Computed values

r2SCAN run on WFeSn [F-43m] finished: energy above hull = 326 meV/atom, cohesive energy = 4.97 eV/atom, density = 11.93 g/cm³, formation energy with spin-orbit coupling = 0.343 eV/atom
r²SCAN+U+rVV10 run on CrTiCl6 [C2/c] finished: energy above hull = 5 meV/atom, density = 2.78 g/cm³
r²SCAN+rVV10 run on IrBr3 [C2/m] finished: energy above hull = 0.0 meV/atom, cohesive energy = 3.40 eV/atom, density = 6.85 g/cm³, formation energy with spin-orbit coupling = -0.383 eV/atom; vs measured: cohesive energy 3.06 eV per atom (heats of formation), density 6.82 g/cm³ (monoclinic, 298 K), formation enthalpy -33.1 kcal/mol, or -0.359 eV/atom (298 K)
r²SCAN+U run on Ba2NiPuO6 [Fm-3m] finished: energy above hull = 0.0 meV/atom, density = 7.85 g/cm³, formation energy with spin-orbit coupling = -2.821 eV/atom
r²SCAN+rVV10 run on Sc2I3 [C2/m] finished: energy above hull = 1 meV/atom, cohesive energy = 3.73 eV/atom, density = 4.56 g/cm³, formation energy with spin-orbit coupling = -1.161 eV/atom
r²SCAN+rVV10 run on CsKGa2Cl8 [R-3] finished: energy above hull = 5 meV/atom, cohesive energy = 3.33 eV/atom, density = 2.75 g/cm³
r²SCAN+U run on Cs2NiPu3O12 [P-1] finished: energy above hull = 47 meV/atom, density = 6.71 g/cm³
r²SCAN+U run on Cr3O4 [I4_1/amd] finished: energy above hull = 81 meV/atom, density = 5.02 g/cm³
r2SCAN run on Eu2GeO4(CO3) [P-1] finished: energy above hull = 0.0 meV/atom, cohesive energy = 5.68 eV/atom, density = 6.02 g/cm³
r²SCAN+rVV10 run on Tl2AcSbTe4 [P2/m] finished: energy above hull = 56 meV/atom, cohesive energy = 3.42 eV/atom, density = 7.15 g/cm³, formation energy with spin-orbit coupling = -0.711 eV/atom
r²SCAN+U run on Li4CuMn3(PO4)4 [Pm] finished: energy above hull = 8 meV/atom, density = 3.57 g/cm³
r2SCAN run on Cu2MgMn3O8 [P4_332] finished: energy above hull = 0.0 meV/atom, cohesive energy = 4.88 eV/atom, density = 5.25 g/cm³
r²SCAN+rVV10 run on K2ErPuTe4 [P2/m] (remark: 4f levels left out) finished: energy above hull = 2 meV/atom, density = 5.86 g/cm³, net moment without 4f moments = 0.00 μB per formula unit
r2SCAN run on Ca6Ga2Sn [Immm] finished: energy above hull = 44 meV/atom, cohesive energy = 2.86 eV/atom, density = 2.97 g/cm³, formation energy with spin-orbit coupling = -0.482 eV/atom
r2SCAN run on half-Heusler ScPdSb [F-43m] finished: energy above hull = 0.0 meV/atom, cohesive energy = 4.70 eV/atom, density = 7.11 g/cm³, formation energy with spin-orbit coupling = -1.137 eV/atom
r2SCAN run on Bi2SnO5 [Pnma] finished: energy above hull = 87 meV/atom, cohesive energy = 4.19 eV/atom, density = 8.37 g/cm³, formation energy with spin-orbit coupling = -1.316 eV/atom
r2SCAN run on FrLa(SeO3)2 [C2/c] finished: energy above hull = 2 meV/atom, density = 5.37 g/cm³, formation energy with spin-orbit coupling = -1.886 eV/atom
r²SCAN+rVV10 run on K4Na2SbAs [P-6m2] finished: energy above hull = 7 meV/atom, cohesive energy = 2.02 eV/atom, density = 2.42 g/cm³, formation energy with spin-orbit coupling = -0.542 eV/atom
r2SCAN run on BaMg2MnH8 [P4_2/mmc] finished: energy above hull = 8 meV/atom, cohesive energy = 2.65 eV/atom, density = 3.23 g/cm³
r²SCAN+U run on Li5WBr8 [Cmmm] finished: energy above hull = 0.0 meV/atom, density = 4.29 g/cm³
r²SCAN+rVV10 run on Se [C2/m] finished: energy above hull = 86 meV/atom, cohesive energy = 2.62 eV/atom, density = 5.15 g/cm³; vs measured: Se (P3121): cohesive energy 227 kJ/mol (atomisation energy); Se (phase not stated): density 4800 kg/m³ (at STP)
r2SCAN run on Rb2BO3 [P6_3/mmc] finished: energy above hull = 54 meV/atom, cohesive energy = 4.68 eV/atom, density = 3.25 g/cm³
r²SCAN+U run on Tl2PbCu(NO2)6 [Fmmm] finished: energy above hull = 128 meV/atom, density = 5.16 g/cm³, formation energy with spin-orbit coupling = -0.484 eV/atom
r2SCAN run on RaTcO3 [P6_3/mmc] finished: energy above hull = 0.0 meV/atom, cohesive energy = 5.58 eV/atom, density = 8.53 g/cm³, formation energy with spin-orbit coupling = -2.332 eV/atom